With PBEsol, we obtain for hexagonal CHfSnZr (P-6m2) a unit cell volume of 138.2 Å³ and a number of atoms in the cell of 8.
With PET-OMat-S (machine-learned potential), we obtain for tetragonal CdPb3Te4 (P4/mmm) a unit cell volume (Z = 1) of 271.3 Å³.
Calculations on monoclinic AlN4Sc2Y (P2/m) with PBE yield a unit-cell volume of 93.87 Å³ and a number of formula units Z of 1.
Calculations on monoclinic NiSi4Ta2Zr (Pm) with r2SCAN yield a unit-cell volume of 125.0 Å³, a number of atoms in the cell of 8 and a volume per atom of 15.62 Å³.
Calculations on kagome metal Bi5CsTi3 with RPBE yield a volume of the conventional unit cell of 314.3 Å³ and a number of atoms in the cell of 9.
With PBEsol, we obtain for trigonal Ge4PbSi3Sn8 (P3m1) a unit cell volume of 461.6 Å³, a number of atoms in the cell of 16 and a volume per atom of 28.85 Å³.
Calculations on orthorhombic Co3Ir3Mo2 (Amm2) with PET-OMat-S (machine-learned potential) yield a volume of the conventional unit cell (Z = 2) of 212.9 Å³.
With r2SCAN+rVV10, we obtain for monoclinic CaCdO8Sn3 (Cm) a volume of the conventional unit cell of 352.1 Å³ and a number of formula units Z of 2.